Calculations on K2SrOsO6 in I4/m with r2SCAN meta-GGA yield an effective mass of electrons in the (001) plane of 1.1 mₑ and an effective mass of electrons along the crystallographic c axis of 0.86 mₑ.
Calculations on MgV2(PO4)2(OH)2 in No. 2 with r2SCAN+U yield an electron effective mass in a direction tilted 4 degrees from the a axis of 16 mₑ.
Calculations on silver lead neptunium bromide (Ag2PbNpBr8) in No. 2 with r2SCAN+rVV10 yield a me* (13° from a*) of 9.7 mₑ and an effective electron mass along a direction 22° from [010] of 30 mₑ.
Calculations on potassium platinum phosphide (K2PtP2) in No. 63 with r2SCAN+rVV10 yield an electron mass parallel to the a-axis of 0.45 mₑ, an effective mass of electrons along the crystallographic c axis of 2.3 mₑ and an effective electron mass in the b direction of 4.2 mₑ.
With r2SCAN+rVV10, we obtain for CsK2PbCl5 in Immm an electron mass parallel to the a-axis of 0.13 mₑ and an effective electron mass in the b direction of 3.1 mₑ.
With r2SCAN+rVV10, we obtain for C4H4O4 in No. 7 an electron effective mass in a direction tilted 23 degrees from the a axis of 2.3 mₑ, a me* at 9° from [101] of 3.6 mₑ and an effective electron mass in the b direction of 5.5 mₑ.
With r2SCAN+rVV10, we obtain for C5H7ClN2NiO4 in No. 33 an effective mass of electrons along the crystallographic c axis of 3.0 mₑ, an effective electron mass in the b direction of 4.3 mₑ and an electron mass parallel to the a-axis of 31 mₑ.
Calculations on barium magnesium tungsten oxide (Ba3MgW2O9) in No. 5 with r2SCAN+U yield an effective electron mass in the b direction of 0.59 mₑ and a me* at 19° from [101] of 3.1 mₑ.
With r2SCAN+rVV10, we obtain for Pb4TeSe3 in Cmmm an effective electron mass in the b direction of 0.15 mₑ, an electron mass parallel to the a-axis of 0.17 mₑ and an effective mass of electrons along the crystallographic c axis of 0.18 mₑ.
Calculations on Mg2Te2O7 in No. 8 with r2SCAN meta-GGA yield an electron mass 2° off the ab-plane normal of 0.85 mₑ, an effective electron mass in the b direction of 1.7 mₑ and an electron effective mass in a direction tilted 2 degrees from the a axis of 1.9 mₑ.
With r2SCAN meta-GGA, we obtain for lithium mercury rhodium fluoride (Li2HgRhF8) in No. 65 an effective electron mass in the b direction of 45 mₑ.
With r2SCAN+U, we obtain for sodium aluminum chromium fluoride (NaAlCrF6) in No. 74 an electron mass parallel to the a-axis of 2.2 mₑ, an effective mass of electrons along the crystallographic c axis of 3.7 mₑ and an effective electron mass in the b direction of 6.0 mₑ.
With r2SCAN meta-GGA, we obtain for AgMn(SeO4)2 in P-1 a me* at 13° from [011] of 6.6 mₑ, a me* (10° from a*) of 19 mₑ and a me* at 29° from [11−1] of 38 mₑ.
Calculations on TbYO2(OH)2 in Pm with r2SCAN meta-GGA yield an effective electron mass in the b direction of 0.41 mₑ, a me* (8° from a*) of 0.51 mₑ and a me* at 8° from c of 0.60 mₑ.
With r2SCAN meta-GGA, we obtain for rubidium bismuth oxide (Rb4Bi2O5) in No. 8 a me* at 11° from [101] of 0.87 mₑ, an electron effective mass along [10−1] of 1.4 mₑ and an effective electron mass in the b direction of 3.1 mₑ.
Calculations on zinc aluminum selenide (Zn3Al2Se6) in No. 146 with r2SCAN meta-GGA yield an effective mass of electrons in the (001) plane of 0.19 mₑ and an effective mass of electrons along the crystallographic c axis of 0.17 mₑ.
With r2SCAN meta-GGA, we obtain for CdZnS2 in P3m1 an effective mass of electrons in the (001) plane of 0.19 mₑ and an effective mass of electrons along the crystallographic c axis of 0.17 mₑ.
With r2SCAN meta-GGA, we obtain for calcium silver oxide (CaAg2O4) in No. 57 an effective mass of electrons along the crystallographic c axis of 0.50 mₑ, an effective electron mass in the b direction of 1.2 mₑ and an electron mass parallel to the a-axis of 4.3 mₑ.
Calculations on Pd3(AsO4)2 in No. 2 with r2SCAN meta-GGA yield a me* at 16° from c of 1.0 mₑ, a me* (27° from a*) of 2.2 mₑ and a me* at 13° from [110] of 30 mₑ.
With r2SCAN meta-GGA, we obtain for ZnGa3ON3 in P1 a me* at 20° from c of 0.19 mₑ, an effective electron mass at 10° to the b* axis of 0.20 mₑ and an electron effective mass in a direction tilted 22 degrees from the a axis of 0.20 mₑ.
With r2SCAN meta-GGA, we obtain for rubidium mercury oxide (Rb2HgO2) in No. 139 an effective mass of electrons in the (001) plane of 0.96 mₑ and an effective mass of electrons along the crystallographic c axis of 1.6 mₑ.
With r2SCAN+U+rVV10, we obtain for Mn2Br3F in C2/m an effective electron mass in the b direction of 0.74 mₑ.
With r2SCAN meta-GGA, we obtain for HfTiPd2Sn2 in Pm an effective mass of electrons along the ab-plane normal of 0.73 mₑ, an effective electron mass in the b direction of 0.86 mₑ and an electron mass parallel to the a-axis of 0.86 mₑ.
Calculations on barium vanadium oxide (BaV10O15) in No. 64 with r2SCAN+U yield an effective mass of electrons along the crystallographic c axis of 12 mₑ, an electron mass parallel to the a-axis of 32 mₑ and an effective electron mass in the b direction of 41 mₑ.
Calculations on magnesium metavanadate (MgV2O6) in No. 4 with r2SCAN meta-GGA yield an electron mass parallel to the a-axis of 1.2 mₑ and an effective electron mass in the b direction of 1.4 mₑ.
Calculations on barium neptunium oxide (Ba3NpO6) in No. 12 with r2SCAN meta-GGA yield a me* at 10° from c of 16 mₑ, an effective electron mass in the b direction of 28 mₑ and a me* (10° from a*) of 38 mₑ.
With r2SCAN meta-GGA, we obtain for lutetium titanium oxide (Lu2TiO5) in No. 15 an effective mass of electrons along the crystallographic c axis of 2.2 mₑ and an effective electron mass in the b direction of 4.6 mₑ.
Calculations on lanthanum copper cobalt oxide (La2CuCoO6) in No. 148 with r2SCAN+U yield an effective mass of electrons in the (001) plane of 1.6 mₑ and an effective mass of electrons along the crystallographic c axis of 1.2 mₑ.
Calculations on calcium titanium tantalum oxide (Ca2TiTaO6) in No. 12 with r2SCAN+U yield a me* (2° from a*) of 0.63 mₑ, an effective electron mass in the b direction of 1.1 mₑ and a me* at 2° from c of 1.2 mₑ.
Calculations on C16H16FNO3 in P21 with r2SCAN+rVV10 yield an electron effective mass in a direction tilted 4 degrees from the a axis of 5.6 mₑ and an electron mass 4° off the ab-plane normal of 48 mₑ.
With r2SCAN+rVV10, we obtain for Na2TlYBr6 in R3 an effective mass of electrons in the (001) plane of 2.8 mₑ and an effective mass of electrons along the crystallographic c axis of 3.5 mₑ.
With r2SCAN+rVV10, we obtain for cerium yttrium bromide (CeYBr6) in No. 12 an electron effective mass along [101] of 5.0 mₑ and an electron effective mass along [10−1] of 40 mₑ.